Calculated properties

crystal, theory, remark, result
monoclinic V2O5 (001)/tetragonal CsAgO (110) interface, r2SCAN+rVV10, -, work of separation 0.66 J/m2; shortest interatomic distance across the interface 2.68 Å; dipole potential step across the interface 4.22 eV
orthorhombic Ba5Sb4 (100)/B1 CdO (100) interface, r2SCAN+rVV10, -, work of separation 1.05 J/m2; shortest interatomic distance across the interface 2.18 Å
I4/mmm WSi2(110) on R-3 MgTiO3(0001), r2SCAN+rVV10, this method failed a lab check: work of separation, work of separation 0.77 J/m2
orthorhombic ZnCl2 (010)/tetragonal LaCuOS (001) interface, r2SCAN+rVV10, -, work of separation 0.82 J/m2; shortest interatomic distance across the interface 2.32 Å; dipole potential step across the interface 1.24 eV
P63/mmc ZrNi3(0001) on Fd-3m YRh2(111), r2SCAN+rVV10, -, work of separation 3.88 J/m2; shortest interatomic distance across the interface 2.51 Å; contact potential across the interface 1.33 eV
"cubic Na2Se (110)/monoclinic As2Se3 (010) interface, fit 2", r2SCAN+rVV10, -, work of separation 0.325 J/m2; shortest interatomic distance across the interface 2.98 Å; dipole potential step across the interface -0.571 eV
cubic NiMnSb (110)/orthorhombic GdScO3 (001) interface, r2SCAN+rVV10, this method failed a lab check: work of separation, work of separation 1.69 J/m2
Au (001) on top of LaOBr (001), r2SCAN+rVV10, this method failed a lab check: a work of adhesion's change between two substrates, work of separation 0.43 J/m2; work of adhesion (limited to the metal's work of cohesion) 0.43 J/m2; equilibrium contact angle 134 °
orthorhombic CrB (010)/monoclinic Al2O3 (100) interface, r2SCAN+rVV10, this method failed a lab check: work of separation, work of separation 2.48 J/m2
P63/mmc AgAlO2(10-10) on P63/mmc AgCoO2(10-10), r2SCAN+rVV10, -, work of separation 2.84 J/m2; shortest interatomic distance across the interface 1.90 Å; dipole potential step across the interface -0.05 eV
hexagonal CdS (0001)A/trigonal Ge2Sb2Te5 (0001) interface, r2SCAN+rVV10, -, work of separation 0.369 J/m2; shortest interatomic distance across the interface 3.15 Å; dipole potential step across the interface 0.669 eV
Pnma Sr3GeO(100) on Ia-3 Ho2O3(110), r2SCAN+rVV10, -, work of separation 1.05 J/m2; shortest interatomic distance across the interface 2.32 Å; dipole potential step across the interface 0.470 eV
Ir(001) on C(0001) (graphite structure), r2SCAN+rVV10, this method failed its lab check, work of separation 0.70 J/m2; work of adhesion (limited to the metal's work of cohesion) 0.70 J/m2; equilibrium contact angle 143 °
cubic TiN (100)/tetragonal HgCdTe2 (001) [zincblende (100)] interface, r2SCAN+rVV10, this method failed a lab check: work of separation, work of separation 0.69 J/m2
tetragonal CuBSe2 (110)/monoclinic La2SiO5 (10-1) interface, r2SCAN+rVV10, -, work of separation 0.52 J/m2; shortest interatomic distance across the interface 1.99 Å; dipole potential step across the interface 0.41 eV
Fm-3m TiC(100) on Pm-3m Ca3PN(110), r2SCAN+rVV10, this method failed a lab check: work of separation, work of separation 0.870 J/m2